DFT results

We ran r²SCAN with HSE06 band edges on an aluminum-for-beryllium substitution (AlBe) in chalcopyrite BeSiAs2 (at the allowed chemical potentials that minimize its formation energy) and found that its formation energy with Fermi level at valence band top (charge +1) is -0.27 eV and its formation energy with Fermi level at valence band top (charge 0) is 1.35 eV.
We ran r²SCAN+rVV10 on As2TeS2 (No. 166) and found that its density is 4.96 g/cm³, its energy above competing phases is 177 meV/atom and its cohesive energy is 2.91 eV/atom.
When Pd2RaBaO6 (No. 156) is calculated with DFT-LDA (remark: doubtful: it includes the strain energy of another functional's geometry), the formation energy is -1.81 eV per atom.
We ran r²SCAN+rVV10 with HSE06 band edges on S on Se's site in W2MoSe2S4 (P-6m2) (in the growth that favours it most) (remark: Its formation energy is below zero at every Fermi level, so either the crystal takes up this defect in bulk, or a competing phase that would limit it isn't listed) and found that its formation energy with Fermi level in mid gap is -0.11 eV.
We ran r2SCAN meta-GGA on HfNiGa (P-62c) and found that its unscreened plasma energy of free electrons is 2.21 eV, its least unscreened plasma energy over polarisations is 0.91 eV, its lowest plasmon is 16.99 eV, its sunlight absorbed by an opaque piece is 45 %, its daylight through a 10 nm film is 16 % and its width of hyperbolic range is 0.24 eV.
We ran r2SCAN meta-GGA on SiAs (No. 107) (same cell size and shape as GeAs) (remark: without LO-TO splitting) and found that its highest zone-center phonon frequency is 328 cm⁻¹.
When LuSF (R-3m) (at 300 K) is calculated with r2SCAN meta-GGA, the cubic forces at classical thermal displacements percent of harmonic is 17, the four phonon percent of heat carrying phonons scattering is 7 and the tunnelling percent of conductivity is 4.
When NiBa (No. 166) is calculated with r²SCAN+rVV10, the states at the Fermi level is 0.67 per eV per atom.
We ran r²SCAN+rVV10 on amorphous As32Ge18Se31S19 (remark: a learned potential made the glass; its conductivities tend to be high) and found that its Cahill-Pohl minimum thermal conductivity at 300 K is 0.32 W/(m K), its Cahill-Pohl minimum thermal conductivity at high temperature is 0.32 W/(m K), its longitudinal speed of sound is 2.56 km/s and its transverse speed of sound is 1.39 km/s.
We ran r²SCAN+rVV10 on PrTeCl (No. 129) (remark: without LO-TO splitting) and found that its highest zone-center phonon frequency is 253 cm⁻¹.
When La4RhSn (C2/c) is calculated with r2SCAN meta-GGA, the absorption of a small sphere in water (400 to 700 nm) is 16 μm²/μm³ and the absorption of a small sphere in water (700 to 1350 nm) is 5.1 μm²/μm³.
We ran r²SCAN+rVV10 on a rhombohedral Ga2O3(0001)/Na2Se(111) stack and found that its work of separation is 1.92 J/m², its shortest distance across is 2.28 Å and its interface dipole is 2.53 eV.
We ran r2SCAN meta-GGA on a neutral missing gallium atom (VGa) in Ga2BaSe4 (No. 66) and found that its change of the net moment by a vacancy is 1 μB.
When GaPtYSr (No. 38) is calculated with r²SCAN-L, the formation energy is -0.77 eV per atom.
We ran r²SCAN+D3(BJ) on RuO4 (No. 15) ((001) biaxial strain, ε = -1%) and found that its volume is 14.3 Å³ per atom.
We ran r2SCAN meta-GGA on Al5PtLa (No. 123) and found that its states at the Fermi level per eV per atom of its element (La 5d) is 0.48, its states at the Fermi level per eV per atom of its element (La 4f) is 0.18, its states at the Fermi level per eV per atom of its element (Pt 5d) is 0.17 and its states at the Fermi level per eV per atom of its element (Al 3p) is 0.27.